Y2Mn7O10 in Pm was studied in r2SCAN+U (remark: the magnetic order is undecided), where its magnetic moment per formula unit equals 5.00 μB. Within r2SCAN+U, YFe(BO3)2 in P-31c, #163 is found to have a magnetic moment per formula unit of 0.00 μB. monoclinic MnSb2S4 was studied in DFT (LDA) (remark: other calculations of this phase find no net moment), where its magnetic moment per formula unit equals 5.00 μB. Within DFT (r2SCAN), Nd4Ti3O12 in R-3, #148 (remark: 4f moments left out) is found to have a magnetic moment per formula unit of 0.00 μB. FeB-type LaSi was studied in HSEsol, where its magnetic moment per formula unit equals 0.00 μB. Ti5Si3B in P63/mcm was studied in DFT (r2SCAN), where its magnetic moment per formula unit equals 0.00 μB. Within r2SCAN+rVV10, TlIBr2 in R-3m, #166 is found to have a magnetic moment per formula unit of 0.00 μB. Within DFT (r2SCAN), Li3Ba2TaN4 in C2/c, #15 is found to have a magnetic moment per formula unit of 0.00 μB. RbTaReO6 in Cm was studied in r2SCAN+rVV10, where its magnetic moment per formula unit equals 1.00 μB. Within DFT (r2SCAN), Ir3PtSi4 in Pm, #6 is found to have a magnetic moment per formula unit of 0.00 μB. Within r2SCAN+rVV10, PrC12Br2 in C2/m, #12 (remark: 4f moments left out) is found to have a magnetic moment per formula unit of 0.00 μB. Within DFT (r2SCAN), Ag6As4O13F in Cm (remark: the magnetic order is undecided) is found to have a magnetic moment per formula unit of 1.00 μB. WCo2 in Fd-3m was studied in DFT (r2SCAN) (remark: another spin order may be lower), where its magnetic moment per formula unit equals 3.95 μB. Within r2SCAN+rVV10, Sr2K2NiO2Se2 in I4/mmm, #139 (remark: another spin order may be lower) is found to have a magnetic moment per formula unit of 1.92 μB. BaTi4O9 in Pmmn, #59 was studied in DFT (r2SCAN), where its magnetic moment per formula unit equals 0.00 μB. Within r2SCAN+U, Na2VCl6 in P21/c, #14 is found to have a magnetic moment per formula unit of 1.00 μB.